DFT results

[r²SCAN] La-Gd-Ni-Ga compound LaGdNi4Ga2 (P-6m2, No. 187), at 12 GPa: mean density of states in a window of roughly ±0.2 eV centred on E_F = 0.495 states/eV per atom, spin polarization ratio near the Fermi energy = 2.39 %, maximum local spin moment = 6.820 μ_B
[r2SCAN+rVV10] K2Cd2TeSe2 (C2/m, No. 12): ΔE(VB1–VB2) = 1.00 eV
[r²SCAN] BeCdO2 (beryllium cadmium oxide) (P-4m2, No. 115): softest optical mode frequency at q = 0 (negative if unstable) = 165.8 cm⁻¹, average high-frequency dielectric constant = 4.463, directionally averaged long-wavelength refractive index = 2.113
[r²SCAN] Ca-Pd-Pt-Al compound CaPdPtAl5 (Imm2, No. 44): ħω_p (intraband, unscreened) = 5.12 eV, lowest bare plasma energy over all polarisations = 4.84 eV, position of the lowest plasmon resonance = 15.18 eV, negative of the ratio of the real to the imaginary part of the permittivity at 633 nm = 0.20, solar-weighted absorptance of an optically thick sample = 37 %, daylight transmittance of a 10 nm film = 24 %
[r2SCAN with spin–orbit coupling] Mn-Pd-Cu compound MnPd3Cu2 (P-3m1, No. 164): magnetocrystalline anisotropy coefficient = 0.16 MJ/m³, anisotropy energy E_ani = 0.082 meV per magnetic atom, anisotropy field = 0.60 T, magnetic hardness parameter = 0.67, theoretical maximum energy product = 90 kJ/m³, magnetization due to electron spin = 0.67 T
[r2SCAN+rVV10 shifted to the HSE06 gap] Rb2HgZn2Se4 (rubidium mercury zinc selenide) (C2/m, No. 12): n_∞ = 2.39, ion-clamped dielectric constant = 5.73, refractive index at 589 nm = 2.60, Δn(λ → ∞) = 0.195, refractive-index anisotropy at 589 nm = 0.265, photon energy hν at the 1 per micron onset of direct absorption = 2.43 eV
[r2SCAN with spin–orbit coupling] Ca4AsPO (I4mm, No. 107), n-type carriers: Seebeck coefficient S at T = 300 K and doping concentration 1e+18 cm⁻³ = -370 μV K⁻¹, Seebeck coefficient S at T = 300 K and doping concentration 1e+19 cm⁻³ = -183 μV K⁻¹, Seebeck coefficient S at T = 300 K and doping concentration 1e+20 cm⁻³ = -56 μV K⁻¹
[r²SCAN] Sc-Pt-Cu compound Sc2PtCu2 (Immm, No. 71): spectral position of the reflectivity minimum = 460 nm, dip reflectance = 41 %
[r²SCAN] TiIrSi (P-62m): electric field gradient V_zz at Ti = -0.62 ×10²¹ V/m², magnitude of e²qQ/h at the Ti site = 3.71 MHz, frequency of the uppermost Ti NQR line = 0.792 MHz
[r2SCAN with HSE06 band edges] LiNbO2 (R3m), interstitial H: zero-phonon transition energy for hole capture by the q = 0 defect = 1.53 eV, Franck–Condon shift for hole capture at charge 0 = 0.27 eV, average phonon energy ⟨ħω⟩ for hole trapping at a defect of charge 0 = 59 meV, Huang–Rhys factor (lower bound) for hole capture in the 0 charge state = 4.7, classical barrier for nonradiative hole capture in charge state 0 = 1.42 eV, luminescence peak if a centre of charge 0 captures a hole radiatively = 1.25 eV
[r²SCAN] ZrTa2Ir9 (P4/mmm): imaginary part of the interband dielectric function at 3 eV = 33, imaginary part of the interband dielectric function at 5 eV = 14
[r2SCAN+rVV10] SrAgSnTe3 (strontium silver tin telluride) (P2_1/m, No. 11): ΔE_f = -0.7 eV/atom
[r2SCAN+rVV10] Rb2ThBr4F2 (C2/m, No. 12): ΔE(VB1–VB2) = 0.26 eV
[r²SCAN] Mg-Pd-Al compound Mg2Pd3Al2 (R-3m, No. 166): lightness in the CIE L*a*b* color space = 86, a* coordinate in CIELAB color space = 2, CIELAB b* = 10, C* = 10
[r2SCAN+rVV10 with HSE06 band edges] tetragonal KrF2 (211)/tetragonal XeF2 (110): band offset VBM(KrF2) − VBM(XeF2) = -1.77 eV, band offset CBM(KrF2) − CBM(XeF2) = -1.01 eV
[RPA+ on HSE06's orbitals] InP, Mo migration by the interstitial mechanism, zinc-blende, charge +1, unpaired electrons: 5 (remark: The test that the top is a first-order saddle didn't settle): barrier to long-range migration in 3D = 1.01 eV